Computed values

We ran r2SCAN+rVV10 on InSnSe2 (I4mm) and found that its unscreened Drude plasma frequency ħω_p is 3.87 eV, its lowest bare plasma energy over all polarisations is 2.97 eV, its lowest plasmon frequency is 0.87 eV, its interband absorption edge is 0.90 eV, its width Δ(ħω) of the transparency band above the plasmon is 0.03 eV and its solar absorptance of an opaque sample is 51 %.

We ran DFT-r2SCAN on SrNi4In (F-43m) and found that its unscreened Drude plasma frequency ħω_p is 3.10 eV, its lowest plasmon frequency is 9.46 eV, its LSPR quality factor −ε′/ε″ (λ = 633 nm) is 0.82, its solar absorptance of an opaque sample is 37 %, its luminous transmittance of a 10 nm thick film is 37 % and its average interband ε₂ between 800 and 2500 nm is 52.

We ran DFT-r2SCAN on Zr6IrIn (R-3) and found that its unscreened Drude plasma frequency ħω_p is 3.11 eV, its lowest bare plasma energy over all polarisations is 2.79 eV, its lowest plasmon frequency is 15.87 eV, its LSPR quality factor −ε′/ε″ (λ = 633 nm) is 0.18, its solar absorptance of an opaque sample is 39 % and its luminous transmittance of a 10 nm thick film is 21 %.

When NaCu6Se4 (R-3m) is calculated with DFT-r2SCAN, the unscreened Drude plasma frequency ħω_p is 2.05 eV, the lowest bare plasma energy over all polarisations is 0.61 eV, the solar absorptance of an opaque sample is 70 %, the luminous transmittance of a 10 nm thick film is 50 % and the average interband ε₂ between 800 and 2500 nm is 5.4.

When Mg2Zn15Ga2 (R-3m) is calculated with DFT-r2SCAN, the unscreened Drude plasma frequency ħω_p is 5.51 eV, the lowest bare plasma energy over all polarisations is 5.43 eV, the lowest plasmon frequency is 12.32 eV, the LSPR quality factor −ε′/ε″ (λ = 633 nm) is 0.76, the solar absorptance of an opaque sample is 20 % and the luminous transmittance of a 10 nm thick film is 9 %.

When SrCa5Mg6 (Cmmm) is calculated with DFT-r2SCAN, the unscreened Drude plasma frequency ħω_p is 5.03 eV, the lowest bare plasma energy over all polarisations is 4.79 eV, the lowest plasmon frequency is 9.61 eV, the LSPR quality factor −ε′/ε″ (λ = 633 nm) is 0.60, the solar absorptance of an opaque sample is 31 % and the luminous transmittance of a 10 nm thick film is 40 %.

When KPt4B4 (I4/m) is calculated with DFT-r2SCAN, the unscreened Drude plasma frequency ħω_p is 3.89 eV, the lowest bare plasma energy over all polarisations is 3.55 eV, the lowest plasmon frequency is 16.36 eV, the solar absorptance of an opaque sample is 46 %, the luminous transmittance of a 10 nm thick film is 26 % and the width of the hyperbolic frequency range is 0.00 eV.

When Pd4Cu2Ag (R-3m) is calculated with DFT-r2SCAN, the unscreened Drude plasma frequency ħω_p is 6.09 eV, the lowest bare plasma energy over all polarisations is 5.03 eV, the LSPR quality factor −ε′/ε″ (λ = 633 nm) is 0.49, the solar absorptance of an opaque sample is 33 %, the luminous transmittance of a 10 nm thick film is 26 % and the width of the hyperbolic frequency range is 0.00 eV.

When AgGa2 (P4/mmm) is calculated with DFT-r2SCAN, the unscreened Drude plasma frequency ħω_p is 7.69 eV, the lowest bare plasma energy over all polarisations is 7.08 eV, the lowest plasmon frequency is 13.74 eV, the LSPR quality factor −ε′/ε″ (λ = 633 nm) is 0.48, the solar absorptance of an opaque sample is 26 % and the luminous transmittance of a 10 nm thick film is 15 %.

We ran DFT-r2SCAN on BaPtInSn2 (Imm2) and found that its unscreened Drude plasma frequency ħω_p is 4.02 eV, its lowest bare plasma energy over all polarisations is 3.72 eV, its lowest plasmon frequency is 11.59 eV, its LSPR quality factor −ε′/ε″ (λ = 633 nm) is 0.08, its solar absorptance of an opaque sample is 41 % and its luminous transmittance of a 10 nm thick film is 26 %.

When YPt2Zn5 (Immm) is calculated with DFT-r2SCAN, the unscreened Drude plasma frequency ħω_p is 5.27 eV, the lowest bare plasma energy over all polarisations is 4.60 eV, the lowest plasmon frequency is 11.68 eV, the LSPR quality factor −ε′/ε″ (λ = 633 nm) is 0.99, the solar absorptance of an opaque sample is 28 % and the luminous transmittance of a 10 nm thick film is 29 %.

When CaAgIn5 (P4/mmm) is calculated with DFT-r2SCAN, the unscreened Drude plasma frequency ħω_p is 6.55 eV, the lowest bare plasma energy over all polarisations is 5.71 eV, the lowest plasmon frequency is 11.30 eV, the LSPR quality factor −ε′/ε″ (λ = 633 nm) is 1.2, the solar absorptance of an opaque sample is 22 % and the luminous transmittance of a 10 nm thick film is 22 %.

When Ba3Pt8In (R3m) is calculated with DFT-r2SCAN, the unscreened Drude plasma frequency ħω_p is 3.16 eV, the lowest bare plasma energy over all polarisations is 3.06 eV, the lowest plasmon frequency is 11.70 eV, the solar absorptance of an opaque sample is 46 %, the luminous transmittance of a 10 nm thick film is 20 % and the width of the hyperbolic frequency range is 0.00 eV.

When RhRuSe4 (P21/c) is calculated with DFT-r2SCAN, the unscreened Drude plasma frequency ħω_p is 2.62 eV, the lowest bare plasma energy over all polarisations is 2.22 eV, the lowest plasmon frequency is 6.93 eV, the solar absorptance of an opaque sample is 56 %, the luminous transmittance of a 10 nm thick film is 22 % and the width of the hyperbolic frequency range is 0.00 eV.

We ran DFT-r2SCAN on Sc6RhCu2 (Immm) and found that its unscreened Drude plasma frequency ħω_p is 1.89 eV, its lowest bare plasma energy over all polarisations is 1.70 eV, its lowest plasmon frequency is 13.02 eV, its LSPR quality factor −ε′/ε″ (λ = 633 nm) is 0.12, its solar absorptance of an opaque sample is 43 % and its luminous transmittance of a 10 nm thick film is 26 %.

When ScMgAuSn (Pmmm) is calculated with DFT-r2SCAN, the unscreened Drude plasma frequency ħω_p is 5.33 eV, the lowest bare plasma energy over all polarisations is 4.86 eV, the lowest plasmon frequency is 13.12 eV, the solar absorptance of an opaque sample is 41 %, the luminous transmittance of a 10 nm thick film is 22 % and the width of the hyperbolic frequency range is 0.00 eV.